hexagonal MgPb in P-6m2
functional: PBE+D3(BJ)+SOC
unit-cell volume: 51.86 Å³
number of atoms in the cell: 2

orthorhombic ScGeSbTe4 in Cmme
functional: SevenNet-0 (machine-learned potential)
unit-cell volume: 865.5 Å³
number of atoms in the cell: 28

tetragonal LaNi2Ge2 in I4/mmm
functional: PET-OMat-S (machine-learned potential)
unit-cell volume: 175.2 Å³
number of formula units Z: 2

orthorhombic Mo2AsP in Pmn21
functional: HSE06
unit-cell volume: 120.3 Å³
number of atoms in the cell: 8

BaSrSbCl in R3m
functional: r2SCAN+rVV10+SOC
unit-cell volume (hexagonal axes): 437.6 Å³
number of atoms in the cell: 12

monoclinic KAu3Te2 in C2/m
functional: r2SCAN
unit-cell volume (24 atoms): 652.1 Å³
volume per atom: 27.17 Å³

monoclinic AsSe2 in C2
functional: optB86b-vdW
unit-cell volume: 602.9 Å³
number of atoms in the cell: 24

tetragonal TiNiSi2 in P4/nmm
functional: PET-OMAD-S (machine-learned potential)
unit-cell volume: 104.3 Å³
number of formula units Z: 2

Cd3HgZn2Te6 in P1
functional: PET-MAD-S 1.6 (machine-learned potential)
unit-cell volume (12 atoms): 393.9 Å³

tetragonal Ni4In3 in I4/mmm
functional: MACE-MPA-0 (machine-learned potential)
remark: doubtful: it relaxed to a cell whose proportions differ from the given one's by over 8%
unit-cell volume: 214.0 Å³
number of formula units Z: 2

geikielite (magnesium titanate)
functional: r2SCAN0
unit-cell volume (hexagonal axes): 300.9 Å³
number of formula units Z: 6

monoclinic Cu6Ni3W4S20 in C2
functional: r2SCAN+rVV10
unit-cell volume: 1121 Å³
number of atoms in the cell: 66

LaBiOS2 in P4/nmm
functional: rev-vdW-DF2
unit-cell volume (10 atoms): 228.3 Å³

Nb3Rh2As2 in I4/mmm
functional: r2SCAN+rVV10
unit-cell volume (14 atoms): 227.6 Å³

tetragonal Sr2Mn3As2O2 in I4/mmm
functional: r2SCAN+rVV10
unit-cell volume: 312.8 Å³
number of atoms in the cell: 18

hexagonal YRe2 in P63/mmc
functional: r2SCAN+rVV10
unit-cell volume (12 atoms): 221.0 Å³